Calculated properties

Formula  Space group  Case  Theory  Result
Pd$_{6}$HfTe  P4/mmm  -  r2SCAN  partial DOS of Hf 5d states at E$_{F}$ per eV and Hf atom 0.50; partial DOS of Pd 4d states at E$_{F}$ per eV and Pd atom 0.35; partial DOS of Te 5s states at E$_{F}$ per eV and Te atom 0.030; partial DOS of Te 5p states at E$_{F}$ per eV and Te atom 1.15
half-Heusler HfPdSn  F-43m  -  GW (G0W0 from r2SCAN)  Z$_{VBM}$ 0.77; quasiparticle residue at the bottom of the conduction band 0.76
V2Te2O7F2  P-1  at 300 K  r2SCAN+U+rVV10  lattice thermal conductivity κ$_{L}$ of an individual 100 nm crystallite along the b axis 1.0 W/m·K
Bi$_{2}$Se$_{3}$O$_{9}$  P2$_{1}$/c  -  r2SCAN  average energy of the polar longitudinal-optic modes 44 meV
LiYMg18Se20  P3m1  -  r2SCAN+rVV10  total magnetic moment per atom 0.00 μB/atom
K2CoBr6  R-3m  -  HSE06  theoretical bandgap 0.00 eV
NbInO$_{4}$  P2/c  electron transport  r2SCAN + SOC  thermopower at 300 K for a doping level of 1e+18 cm⁻³ -666 μV/K; thermopower at 300 K for a doping level of 1e+19 cm⁻³ -468 μV/K; thermopower at 300 K for a doping level of 1e+20 cm⁻³ -278 μV/K; thermopower at 300 K for a doping level of 1e+21 cm⁻³ -113 μV/K
AgRb$_{2}$Cl$_{3}$  Pnma  -  r2SCAN+rVV10  energy above the convex hull 0.0 meV atom⁻¹; E$_{coh}$ 3.22 eV atom⁻¹; crystallographic density D$_{x}$ 3.60 g/cc
MgNi2Cd  Fm-3m  -  a learned potential, quasi-harmonic to first order, on a structure that the potential relaxed and DFT didn't  axial thermal expansivity (1/c)(dc/dT) at 300 K from an ML potential 16.0 ×10⁻⁶ K⁻¹
Ga$_{8}$NiSc$_{2}$  P4/mmm  -  r2SCAN  unscreened free-electron (Drude) plasma energy 5.48 eV; smallest principal value of unscreened ħω_p 3.73 eV; lowest bulk plasmon energy 14.76 eV; −ε$_{1}$/ε$_{2}$ at 633 nm 0.00; percentage of solar radiation absorbed by an opaque slab 35 %; visible light transmittance of a 10 nm film 13 %
NaGeP  P3m1  -  SCAN  theoretical bandgap 0.88 eV
C16H8Cl2N6NiO4  P-1  -  r2SCAN+rVV10  average electron effective mass 5.60 m_e